Calculations on NbAuZnGa [Pmmm] with r2SCAN meta-GGA yield a 4s-projected electron count per Ga site in the occupied bands of 1.2, an occupied Ga 4s band center relative to the Fermi level of -6.81 eV, a 4p-projected electron count per Ga site in the occupied bands of 2.5 and an occupied Ga 4p band center relative to the Fermi level of -3.59 eV. Calculations on amorphous In31Sn27Ga23Zn19 oxide with r2SCAN+rVV10 (remark: a learned potential made the glass) yield a volumetric mass density of 6.32 g/cm3. Calculations on Sr₂Ag₄Ga₃Ge [P4̄m2] with r2SCAN meta-GGA yield a reflectivity at 450 nm of 63 %, a reflectivity at 550 nm of 68 %, a reflectivity at 633 nm of 74 % and a reflectivity at 650 nm of 74 %. Calculations on P-6m2 WN(0001) on P63/mmc MoTe2(0001) with r2SCAN+rVV10 (remark: this method failed a lab check: work of separation) yield an ideal work of separation of 1.58 J/m^2.